Q: What does HSE06 hybrid DFT give for Br_i in Hf33.33O66.67 glass (at.%) (averaged over sites) (remark: this method failed its lab check; a learned potential made the glass)?
A: The effective Hubbard U in charge state 0 is -1.00 eV.